First-principles data

Q: What does r2SCAN+rVV10 give for PbF$_4$ [I4/mmm]?
A: The gap slope with pressure is -5.3 meV/GPa, the computed gap slope with log volume is 0.19 eV, the computed least direct gap slope with log volume is 0.97 eV and the hydrostatic bulk modulus is 34.8 GPa.

Q: What does r²SCAN give for Al$_5$Si [Cmmm]?
A: The phonon-limited resistivity at 300 K along the best direction in r2SCAN, with any correction for spin-orbit coupling is 4.73 μΩ cm.

Q: What does r2SCAN+rVV10 give for C$_7$H$_{10}$F$_6$O$_3$ [P2$_1$]?
A: The bulk modulus is 12 GPa.

Q: What does r²SCAN give for SrMoON$_2$ [P2$_1$/c]?
A: The electron density of states mass is 1.6 m_e, the effective density of conduction states at 300 K is 5e+19 per cm³, the distance to the next conduction band is 0.00 eV, the hole mass is 1.3 m_e, the hole density of states mass is 1.3 m_e and the effective density of valence states at 300 K is 3.9e+19 per cm³.

Q: What does r²SCAN give for TbIr2Si2 [I4/mmm]?
A: The unscreened plasma energy of free electrons is 4.50 eV, the least unscreened plasma energy over polarisations is 3.88 eV, the sunlight absorbed by an opaque piece is 47 %, the daylight through a 10 nm film is 32 % and the mean interband ε2 from 800 to 2500 nm is 23.

Task: estimate the r²SCAN result for ordered Hf$_{0.5}$Ti$_{2.5}$In [I4/mmm].
Answer: net moment 0.00 μB/atom

Task: estimate the r2SCAN+rVV10 with HSE06 band edges result for Au(111) on a BaF$_2$(111) (fluorite type) substrate.
Answer: electron barrier 4.50 eV

Task: estimate the r²SCAN result for spinel Mg$_2$GeO$_4$ (+2.4% strain applied along the [001] axis).
Answer: lowest optical phonon at the zone centre (negative if imaginary) 194.5 cm⁻¹, mean lattice thermal conductivity at 300 K 30.07 W/(m K), lattice thermal conductivity across the c axis at 300 K 30.78 W/(m K), lattice thermal conductivity along the c axis at 300 K 28.67 W/(m K) and mean lattice thermal conductivity at 300 K with a single isotope of each element 31.25 W/(m K)

Q: What does HSE06 give for Y$_2$Au$_2$SiGe [Cm] (remark: doubtful: the average over energy may be far from the value at the Fermi level itself, and can even change the other way)?
A: The density of states within about 0.4 eV of the Fermi level is 0.365 states/eV per atom.

Task: estimate the r²SCAN result for V$_{Zr}^{0}$ in Zr$_5$CuSn$_3$ [P6$_3$/mcm] (at (0.26, 0, 0.25), Wyckoff 6g, in the Zr-rich regime).
Answer: defect formation energy 2.06 eV

Task: estimate the r2SCAN+rVV10 result for Sr$_3$C$_{14}$O$_3$ [P$\bar{1}$].
Answer: computed band gap 0.00 eV

Task: estimate the r2SCAN+rVV10 result for Y$_4$Bi$_2$N [I4/mmm].
Answer: plasma frequency 3.22 eV, rms Fermi velocity 3.73 ×10⁵ m/s, resistivity times mean free path 19.6 ×10⁻¹⁶ Ω m², lowest plasma frequency 2.75 eV, highest plasma frequency 3.43 eV and resistivity times mean free path along best axis 17.6 ×10⁻¹⁶ Ω m²

Task: estimate the r²SCAN result for CaMg$_4$Rh [Pmma].
Answer: colour CIELAB (L*) 81, colour CIELAB (a*) 4, colour CIELAB (b*) -1 and colour CIELAB (C*) 4

Task: estimate the r2SCAN shifted to the HSE06 gap result for PbYCuSe$_3$ [Cmcm].
Answer: refractive index at 589 nm (along a) 3.65, refractive index at 589 nm (along b) 3.41 and refractive index at 589 nm (along c) 3.38

Q: What does HSE06 + spin-orbit coupling give for electrons in the conduction band of AuNb(PO$_4$)$_2$ [C2/m]?
A: The highest power factor over relaxation time (300 K) is 8.2 ×10¹⁰ W/(m K² s), the highest power factor over relaxation time (600 K) is 26 ×10¹⁰ W/(m K² s) and the highest power factor over relaxation time (900 K) is 39 ×10¹⁰ W/(m K² s).

Task: estimate the r²SCAN result for Ti$_2$Ta$_3$Mo$_4$ [P$\bar{3}$m1].
Answer: bulk modulus 201 GPa